Simulation summary

r2SCAN gives CaV4O10 in Aem2 an E_f of -2.70 eV atom⁻¹.